Calculated properties

Formula; Space group; Case; Method; Remark; Result
tetragonal HfCuGaGe; P4/nmm; -; r2SCAN; -; "electrons per atom (filled shells, Hf 5d) 3.2; band centre from the Fermi level (filled shells, Hf 5d) -2.56 eV; electrons per atom (filled shells, Cu 3d) 9.7; band centre from the Fermi level (filled shells, Cu 3d) -3.56 eV; electrons per atom (filled shells, Ga 4s) 1.1; band centre from the Fermi level (filled shells, Ga 4s) -6.12 eV"
alumotantite (AlTaO4); -; holes; HSE06 + spin-orbit coupling; -; "Seebeck coefficient at 900 K (doping 1e+18 per cm³) 807 μV/K; Seebeck coefficient at 900 K (doping 1e+19 per cm³) 608 μV/K; Seebeck coefficient at 900 K (doping 1e+20 per cm³) 411 μV/K; Seebeck coefficient at 900 K (doping 1e+21 per cm³) 218 μV/K"
monoclinic Tl3TbEr2Te6; C2/m; -; r2SCAN+rVV10; -; mean electron mass 0.55 electron masses
half-Heusler NbCoGe; -; at 600 K; r2SCAN; -; "lattice thermal conductivity 18 W/(m K); isotopically pure lattice thermal conductivity 19 W/(m K); lattice thermal conductivity in 100 nm grains 13 W/(m K); lattice thermal diffusivity 6.8 mm²/s; isochoric heat capacity 2.66 MJ/(m³ K); heat capacity weighted anharmonic linewidth percent of frequency 0.74"
tetragonal NiPdIn2; P4/mmm; -; PBEsol; -; calculated band gap 0.00 eV
rhombohedral B4Al3NP6; R3m; -; SevenNet-0 (machine-learned potential); -; lowest optical phonon at the zone centre (negative if imaginary) 46.98 cm⁻¹
hexagonal Cu3Si; P63/mmc; C in an interstitial position (C(i)); PBEsol; -; "binding energy of one added C atom -2.91 eV; volume that one added C atom takes up 8.5 Å³; change of the cell's net moment with one C atom added 0.00 μB"
monoclinic RbTmP4O12; P21/c; O-site N (N(O)), site 4e at 0.27 0.05 0.6, in the growth that favours it most; r2SCAN with HSE06 band edges; further charges may be stable; formation energy with Fermi level in mid gap 1.07 eV